First-principles data

Formula  Symmetry  Case  Theory  Remark  Enthalpy of formation [eV atom⁻¹]
SnMgP  P4/nmm  -  r2SCAN+D3(BJ)  doubtful: it includes the strain energy of another functional's geometry  -0.32
MnCo3S8  R-3  -  DFT-r2SCAN  -  -0.49
SiGe  Imm2  -  DFT (LDA)  -  0.02
TlCsBr3  Fm-3m  -  HSEsol  -  -1.22
TlPtMgSi  P6_3mc  -  DFT-PBE  -  -0.32
BiPbAuBa4  I2_12_12_1  -  DFT-PBE  -  -0.71
Td-tungsten ditelluride  -  isolated sheet, layer number N = 1  MACE-MPA-0 (machine-learned potential)  doubtful: it includes the strain energy of another functional's geometry  -0.13
MnP-type tungsten phosphide  -  -  DFT (LDA)  -  -0.49
LiLaSi3  I4mm  -  PBEsol+SOC  doubtful: it includes the strain energy of another functional's geometry  -0.39
cubic perovskite CsCaF3  Pm-3m  -  r2SCAN0  -  -3.80
Ga2FeCuTe4  P3m1  -  r2SCAN+rVV10  -  -0.24
Nb3NiB3  Cmcm  -  DFT-PBE  -  -0.69
Al2MnTe4  I-4  -  r2SCAN+rVV10  -  -0.55
Ba2N3  P-1  -  r2SCAN+rVV10  -  -0.69
Mn2NpSi2  Immm  -  DFT-r2SCAN  -  -0.54
Ga25Na9N25  P3m1  -  DFT-PBEsol  -  -0.46
half-Heusler SnAuLu  -  -  DFT (LDA)  -  -0.89
K4CuO4  P-421c  -  DFT-r2SCAN  -  -1.09
RuBiK2O6  R-3  -  DFT-r2SCAN  -  -1.32
C14 Al2Hf  P6_3/mmc  -  DFT-r2SCAN  -  -0.51
cesium hexafluorotitanate (Cs2TiF6)  Fm-3m  -  DFT-HSE06  -  -3.42
TcReB4  P-6m2  -  DFT-r2SCAN  -  -0.47
InCu2Au  P-3m1  -  DFT (LDA)  -  0.14
GeSnC2  P-4m2  -  LAK  -  0.62